First-principles data

We ran rev-vdW-DF2 on hexagonal OsB₂ and found that its density of states N(E) averaged over approximately E_F ± 0.2 eV is 0.333 states/eV per atom.
When electrons in PbFCl-type CaHCl (space group P4/nmm) is calculated with HSE06 + SOC, the Seebeck coefficient S at T = 900 K and doping concentration 1e+18 cm⁻³ is -584 μV K⁻¹, the Seebeck coefficient S at T = 900 K and doping concentration 1e+19 cm⁻³ is -387 μV K⁻¹, the Seebeck coefficient S at T = 900 K and doping concentration 1e+20 cm⁻³ is -200 μV K⁻¹ and the Seebeck coefficient S at T = 900 K and doping concentration 1e+21 cm⁻³ is -82 μV K⁻¹.
When CaMnCoC₂ (space group I4̄m2) is calculated with r²SCAN + SOC, the orbital contribution to the Co magnetic moment with spins oriented along the c axis is 0.003 μB.
When HfCu₄Be (space group R3m) is calculated with r2SCAN, the ρλ along the worst axis is 82.1 ×10⁻¹⁶ Ω m².
We ran r²SCAN+rVV10 on a (110)-oriented surface of Hg₃S₂F₂ (space group I2₁3) and found that its surface energy σ is 0.51 J m⁻².
When MgMoTeO₆ (space group P312) (on the lattice of MgMnTeO6) is calculated with HSEsol, the calculated bandgap energy is 1.13 eV.
We ran r2SCAN on La₂Zn₃InGa₄ (space group P4̄m2) and found that its L* (CIELAB colour) is 81, its CIELAB a* is 1, its CIELAB b* is -1 and its metric chroma C*_ab is 1.
We ran r²SCAN+U on Sr₃CoScO₆ (space group R3̄c) (at 300 K) and found that its median group velocity of heat-carrying phonons along the direction of lowest thermal conductivity is 2.7 km/s and its median phonon scattering time for heat-carrying modes in the direction of poorest heat conduction is 9.8 ps.
When N substituting for S (N_S) in ZrSnS₃ (space group Pnma) (site 4c at 0.01 0.25 0.89, in the growth that favours it most) is calculated with r²SCAN+rVV10 with HSE06 band edges, the defect formation energy at mid-gap is 0.88 eV.
We ran r²SCAN+rVV10 on the face-centered cubic Au(111)/tetragonal AgGaSe₂(103) interface (remark: this method failed a lab check: work of separation) and found that its ideal work of separation (W_sep) is 1.14 J m⁻².
We ran rev-vdW-DF2 on Ge2MnTe4 (space group R-3m) (+1% biaxial strain in the (0001) plane) and found that its net magnetization is 0.45 μ_B/atom.
When Li substituting for Mg (Li_Mg) in BaMg(CO₃)₂ (space group R3̄) (in the growth that favours it most) is calculated with r²SCAN with HSE06 band edges (remark: further charges may be stable), the formation energy in the 0 charge state with the Fermi level at the valence band maximum is 1.06 eV and the formation energy in the -1 charge state with the Fermi level at the valence band maximum is 2.50 eV.
When the monoclinic HfTe₃(001)/monoclinic GaTe(201̄) interface is calculated with r²SCAN+rVV10, the shortest distance across the interface is 3.75 Å and the interface dipole (ID) is -0.0194 eV.
We ran PBEsol on La₈AgAuAl₂ (space group I4/mmm) (+4.5% shear strain between [100] and [001]) and found that its density of states N(E) averaged over approximately E_F ± 0.4 eV is 1.014 states/eV per atom, its energy relative to the unstrained structure is 4.708 meV/atom and its τ is 1.171 GPa.
We ran r²SCAN+rVV10 on the hexagonal BaNiO₃(101̄0)/trigonal Te(101̄0) interface and found that its ideal work of separation (W_sep) is 0.37 J m⁻², its shortest distance across the interface is 2.48 Å and its interface dipole (ID) is -0.97 eV.
When LaGe₃N₅ (space group P2₁2₁2₁) is calculated with r2SCAN, the mean atomic volume is 13.5 A^3/atom.
We ran r2SCAN on Ca₂MgPt₂Ge₃ (space group Cm) and found that its unscreened Drude plasma energy is 3.80 eV, its smallest eigenvalue of the unscreened plasma frequency tensor is 2.94 eV, its lowest volume plasmon energy E_p is 14.37 eV, its total solar absorptance of an opaque surface is 46 %, its T_vis of a 10 nm film is 29 % and its hyperbolic bandwidth is 0.00 eV.
We ran r²SCAN+rVV10 on NaCl-type MnTe and found that its first moment of the normalized manganese partial phonon density of states is 116 cm-1 and its first moment of the normalized tellurium partial phonon density of states is 94 cm-1.
We ran r2SCAN on ordered Mg₀.₅Hg₀.₅S (space group I4̄2d) and found that its dominant Raman mode frequency is 59 cm-1, its percentage of the total Raman spectral area in the strongest line is 59, its scattering efficiency of the strongest Raman line is 1300 ×10⁻⁹ per cm per sr, its total Raman scattering efficiency S is 2200 ×10⁻⁹ per cm per sr and its directionally averaged high-frequency permittivity is 5.51.
We ran r2SCAN on Ba3ZnRu2O9 (space group P-3m1) and found that its net magnetization is 0.00 μ_B/atom.
When ordered ScSb₀.₈As₀.₂ (space group I4/mmm) is calculated with r2SCAN, the EFG V_zz (As) is -4.94 ×10²¹ V/m², the quadrupole asymmetry parameter for arsenic is 0.00, the As NQCC (absolute value) is 37.1 MHz and the frequency of the uppermost As NQR line is 18.6 MHz.
We ran HSE06 on Mg on Dy's site in Cs3Tb2DyS6 (space group C2/m) (remark: further charges may be stable; 4f levels left out) and found that its (+/-) defect level above the top of the valence band is 0.73 eV and its (+/-) defect level below the bottom of the conduction band is 2.26 eV.
When Fe₃PtSb₈ (space group P2/m) is calculated with r2SCAN, the electronic density of states N(E_F) with SO coupling is 0.23 per eV per atom.
We ran r²SCAN + SOC on Pd₂GeO₆ (space group C2/m) and found that its r2SCAN band gap with spin-orbit coupling is 1.54 eV.
When the C15 PrPt₂(100)/rhombohedral CdCN₂(011̄2) interface is calculated with r²SCAN+rVV10, the shortest distance across the interface is 2.38 Å and the interface dipole (ID) is -1.33 eV.
When ZrTe2 (space group P63mc) is calculated with r²SCAN+D3(BJ), the compression modulus is 25 GPa.
We ran r2SCAN on ordered Zr₀.₅Ti₀.₅Ag₂ (space group P4/mmm) and found that its C_abs/V of a small sphere in water (400–700 nm) is 18 μm²/μm³ and its C_abs/V of a small sphere in water (700–1350 nm) is 4.7 μm²/μm³.
When Ca₂CuAlO₅ (space group Ima2) is calculated with r2SCAN, the mean vibrational frequency is 359 cm-1, the Debye temperature θ_D from the average phonon frequency is 688 K, the width of the widest forbidden frequency range between phonon bands is 98 cm-1, the zero-point energy (ZPE) is 66.7 meV/atom and the gravimetric heat capacity at constant volume (298 K) is 0.688 kJ/(kg K).
We ran r²SCAN+rVV10 on CsYVS₄ (space group P2₁/m) and found that its E_VBM − E_VBM(opposite spin) is 1.58 eV and its onset of opposite-spin states above the bottom of the conduction band is 0.61 eV.
We ran r2SCAN on MgNb₂S₄ (space group Pnnm) and found that its gravimetric heat capacity at constant volume (298 K) is 0.444 kJ/(kg K).
We ran r2SCAN on MgCu2SiSeTe3 (space group Cm) and found that its a-axis length is 8.515 Å, its lattice parameter b is 8.530 Å, its c lattice constant is 7.133 Å, its D_calc is 5.075 g/cm3, its nearest-neighbor distance averaged over all atoms is 2.471 Å and its β (conventional cell) is 125.9 °.
When Rh2CuAl (space group Fm-3m) is calculated with r2SCAN, the unscreened Drude plasma energy is 6.01 eV, the lowest volume plasmon energy E_p is 19.27 eV, the localized surface plasmon resonance quality factor −ε_1/ε_2 at 633 nm is 0.14, the total solar absorptance of an opaque surface is 37 %, the T_vis of a 10 nm film is 25 % and the interband ε_2 averaged over 800–2500 nm is 26.